Simulation summary

Fe13Ge3 [Pm-3m] (temp. 300 K) was studied in DFT-r2SCAN (remark: metallic, and in good metals electrons carry most of the heat; the lattice part leaves out scattering by electrons, so may be too high), where its electronic thermal conductivity by Wiedemann Franz at 300 K (PBEsol) equals 24 W/(m K), its lattice thermal conductivity equals 7.1 W/(m K), its isotopically pure lattice thermal conductivity equals 7.2 W/(m K), its lattice thermal conductivity in 100 nm grains equals 6.1 W/(m K), its lattice thermal diffusivity equals 2.2 mm²/s, its isochoric heat capacity equals 3.16 MJ/(m³ K) and its heat capacity weighted anharmonic linewidth percent of frequency equals 1.7. CoRh3Ir12 [P4/mmm] was studied in DFT-r2SCAN, where its sizes of spin moments (with spin-orbit coupling, Co) equals 2.01 μB. Within r2SCAN+rVV10, Nb3SeI3Br3Cl [P3m1] is found to have a formation energy of -1.02 eV/atom. N on S's site in LaCuS2 [P21/c] (site 4e at 0.09 0.73 0.5) was studied in DFT-HSE06, where its transition level above valence band (+1/-1) equals 0.44 eV and its transition level below conduction band (+1/-1) equals 1.75 eV. Within r2SCAN+U, Pb2MnReO6 [C2/m] is found to have a states at Fermi level with spin-orbit coupling of 0.26 per eV per atom. Within DFT-r2SCAN, a dilute Ge impurity in TmMn12 [I-4m2] (remark: it replaces Mn) is found to have a heat of solution at saturation of 1.19 eV and a change of volume of -1.4 Å³ per solute atom. Mn3Fe4Pd3Ni4 [P4mm] was studied in PET-OMat-S (machine-learned potential), where its bulk modulus equals 167 GPa. Within DFT-r2SCAN, Y5Ni2Al3 [Cmcm] is found to have a plasma frequency of 1.99 eV, a rms Fermi velocity of 2.11 ×10⁵ m/s, a resistivity times mean free path of 28.5 ×10⁻¹⁶ Ω m², a lowest plasma frequency of 1.62 eV, a highest plasma frequency of 2.17 eV and a resistivity times mean free path along best axis of 25.4 ×10⁻¹⁶ Ω m². Within DFT-HSE06, GdCuO2 [Pnma] is found to have a free path beyond which half of the heat is carried at 300 K by the Boltzmann equation in HSE06 of 55.3 nm and a share of the heat-carrying phonons' scattering that is by four-phonon collisions at 300 K by the Boltzmann equation in HSE06 of 11.1 %. FeCo2Ir [P4/mmm] was studied in DFT-r2SCAN, where its resistivity times mean free path along worst axis equals 7.73 ×10⁻¹⁶ Ω m² and its spin polarisation of current equals 19 %. CB electrons in B2 ruthenium monosilicide was studied in r2SCAN+SOC (remark: The undoped crystal's own electrons and holes change the coefficient by 10 μV/K or more up to 10²¹ per cm³ at 300 K, up to 10²¹ at 600 K and up to 10²¹ at 900 K, and the second set's often at heavier doping and lower temperature too. Those values hang on the overlap, and on giving electrons and holes the same relaxation time. HSE06 gives these bands no gap), where its highest power factor over relaxation time (300 K) equals 6.8 ×10¹⁰ W/(m K² s), its highest power factor over relaxation time (600 K) equals 9.0 ×10¹⁰ W/(m K² s) and its highest power factor over relaxation time (900 K) equals 6.8 ×10¹⁰ W/(m K² s). Ti3TaRu2 [P4/mmm] was studied in DFT-r2SCAN, where its states at the Fermi level equals 0.68 per eV per atom. Li5AlCl8 [Cmmm] was studied in DFT-r2SCAN, where its density equals 2.16 g/cm³, its energy above competing phases equals 8 meV/atom and its cohesive energy equals 3.56 eV/atom. La4InSnN [Cmcm] was studied in DFT-r2SCAN, where its states at Fermi level with spin-orbit coupling equals 0.47 per eV per atom. Within r2SCAN+rVV10, P63mc BeO(10-10) on I4/mcm TlInSe2(110) is found to have a work of separation of 0.257 J/m², a shortest distance across of 2.97 Å and an interface dipole of 0.154 eV. Within DFT-HSE06, diffusion of gallium-site zinc via gallium vacancies in zinc blende gallium(III) phosphide (q=-4) (remark: The guest and the vacancy have formal charges of one sign, so they may repel, and be kept together only by the definition) is found to have a migration barrier (in all three dimensions) of 2.06 eV and a top of the highest hop in which the guest moves of 1.65 eV. MgScCuZn [F-43m] was studied in DFT-PBEsol, where its elastic constant C44 equals 68.36 GPa, its Poisson's ratio (Hill average) equals 0.265, its longitudinal speed of sound in a polycrystal equals 5.310 km/s, its transverse speed of sound in a polycrystal equals 3.003 km/s and its elastic Debye temperature equals 391.8 K. Within DFT-r2SCAN, a 2D sheet of RhSbS3 is found to have an ionization energy of 5.22 eV. Zn4SbSe2I [I-42m] was studied in r2SCANh, where its net magnetic moment equals 0.00 μB/atom. Within DFT-r2SCAN, TiTa6Nb [Amm2] is found to have a states at the Fermi level of 1.39 per eV per atom. Within DFT-r2SCAN, Sr2Ag3In4Sn [P-4m2] is found to have an interband ε2 (0.5 eV) of 72, an interband ε2 (0.75 eV) of 48, an interband ε2 (1 eV) of 21, an interband ε2 (1.25 eV) of 13, an interband ε2 (1.5 eV) of 17 and an interband ε2 (2 eV) of 18. Hf3PdZn2 [P4mm] was studied in DFT-r2SCAN, where its resistivity times mean free path along worst axis equals 59.0 ×10⁻¹⁶ Ω m². PdSnS [Pca21] was studied in DFT-r2SCAN, where its mean phonon frequency equals 184 cm-1, its Debye temperature of the mean phonon frequency equals 352 K, its widest phonon gap equals 33 cm-1, its zero point energy equals 34.1 meV/atom and its isochoric specific heat at 298 K equals 0.270 J/(g K). Within DFT-r2SCAN, La2MgNi3Sn4 [P-4m2] is found to have a colour CIELAB (L*) of 74, a colour CIELAB (a*) of -1, a colour CIELAB (b*) of 3 and a colour CIELAB (C*) of 3. The point defect H_i in Cu2P7 [C2/m] (Δμ at the growth limit of lowest defect ΔH_f) was studied in r2SCAN with HSE06 band edges (remark: further charges may be stable), where its formation energy with Fermi level in mid gap equals 1.44 eV. LiCa2PuO6 [P21/c] was studied in r2SCAN+U, where its site moments (Pu) equals 1.22 μB. Within r2SCAN+DMFT at 600 K with a fixed double counting, ZrMn6Ge6 [P6/mmm] is found to have a magnetic ions' share of the states at the poorer edge of the gap by DMFT, taken as 0 if there is no gap or a wide band sets it of 0.00 % and a mean lasting moment of the Mn atoms by DMFT of 1.72 μB. Within DFT-r2SCAN, Ca2Co [I4/mmm] is found to have a states at the Fermi level per eV per atom of its element (Ca 3d) of 0.55 and a states at the Fermi level per eV per atom of its element (Co 3d) of 0.49. Mn2Bi [P4/nmm] was studied in DFT-r2SCAN (remark: not the ground state), where its lowest optical phonon at the zone centre (negative if imaginary) equals 54.83 cm⁻¹. RhSi deposited on Si (110), with interfacial Pt was studied in DFT-r2SCAN, where its interface energy equals 0.82 J/m². Within DFT-r2SCAN, VNi2Al5 [I4/mmm] is found to have a permittivity at 633 nm (ε1) of 5.4 and a permittivity at 633 nm (ε2) of 27. SrNiRhGa2 [I-4m2] was studied in DFT-r2SCAN, where its reflectance (450 nm) equals 50 %, its reflectance (550 nm) equals 55 %, its reflectance (633 nm) equals 58 % and its reflectance (650 nm) equals 58 %.